Crystal, Space group, Method, n-type zT_max at 900 K with κ_lat extrapolated from 300 K
CdGaSbS, R3m, "derived from AMSET without the carriers' screening of phonons (r2SCAN's bands fitted to HSE06's, with spin-orbit coupling), and from the phonons' Boltzmann equation (r2SCAN+rVV10)", 0.216